NaAuTe (P63/mmc), neutral Na vacancy, Na-rich by r2SCAN meta-GGA => formation energy 1.78 eV
AlBa2PSi (P-1), neutral phosphorus vacancy, 30-atom cell, from the pure elements by HSE06 hybrid DFT (remark: doubtful: it includes the strain energy of another functional's geometry) => formation energy 2.24 eV